CaAgTe2 (P4/mmm) was studied in PBEsol, where its E_form equals -0.7 eV per atom.